Calculated properties

* F6MoO2Te (Cm): r2SCAN+rVV10 modulus of rigidity (G) 11 GPa, Young's modulus E 29 GPa
* Cs2SeTeTl (P21/m): r2SCAN+rVV10 imaginary part of the interband dielectric function at 0.5 eV 1.3, imaginary part of the interband dielectric function at 0.75 eV 0.31, imaginary part of the interband dielectric function at 1 eV 0.03, imaginary part of the interband dielectric function at 1.25 eV 0.64, imaginary part of the interband dielectric function at 1.5 eV 0.81, imaginary part of the interband dielectric function at 2 eV 1.5
* CeInOSe2 (P4/nmm): r2SCAN formation enthalpy -2.03 eV/atom
* ErRhSn (P-62m): r2SCAN 5d-projected electron count per Er site in the occupied bands 2.1, mean energy of the filled erbium 5d states measured from the Fermi level -2.45 eV, 4d-projected electron count per Rh site in the occupied bands 8.4, mean energy of the filled rhodium 4d states measured from the Fermi level -2.31 eV, 5s-projected electron count per Sn site in the occupied bands 1.3, mean energy of the filled tin 5s states measured from the Fermi level -7.84 eV
* GeO5Y2 (Pnma): r2SCAN shifted to the HSE06 gap long-wavelength index of refraction 1.87, ε_inf 3.50, refractive index n (λ = 589 nm) 1.90, long-wavelength Δn 0.017, optical anisotropy Δn (589 nm) 0.018, ν_d 49 [lab value: GeO5Y2 (phase not stated): refractive index = 1.848]
* ordered InP0.2Sb0.8 (R3m), biaxial ε_∥ = +1.5%, (0001) plane: PBEsol lowest q = 0 optical phonon frequency ν_opt (minus sign if imaginary) 25.57 1/cm
* ZrIrCuIn (F-43m): r2SCAN formation enthalpy -0.49 eV/atom
* Ag2RhF8 (C2/m): PBEsol+U (remark: without LO-TO splitting) highest optical phonon frequency at Γ 571 1/cm
* Ag4Cu4Pt3Ru3 (P-1): SevenNet-l3i5 (machine-learned potential) VRH shear modulus G 39.27 GPa, E_Hill 108.4 GPa, largest normal-mode wavenumber at the simulation cell's Brillouin-zone center 223.7 1/cm, formation energy referenced to the C2/m phases of Pt3Ag2Cu2 and Ru3Ag2Cu2 7.154 meV atom⁻¹, isotropic Poisson ratio (VRH) 0.380, isotropic aggregate V_P 4.052 km/s
* Al2FeO4 (I41/amd): r2SCAN+U bulk/shear modulus ratio 2.39, longitudinal wave velocity 8.68 km/s, shear-wave speed c_s 4.50 km/s, average sound velocity 5.03 km/s, Θ_D 703 K, minimum phonon thermal conductivity 2.2 W/(m·K) [lab value: Al2FeO4 (spinel, Fd-3m): longitudinal speed of sound = 8.677 km/s (298 K, Hill average from single-crystal constants, ultrasonic pulse), transverse speed of sound = 4.42 km/s (polycrystal, Hill average from single-crystal data), Debye temperature = 694.3 K (298 K, from elastic constants, ultrasonic pulse)]
* AgAlSe2 (P3m1), uniaxial strain ε = +1.5% along [1-100]: revTPSS energy relative to the unstrained structure 1.096 meV atom⁻¹, uniaxial stress σ (positive in tension) 1.111 GPa
* Be4ZrTi (Immm): HISS lowest q = 0 optical phonon frequency ν_opt (minus sign if imaginary) 107.4 1/cm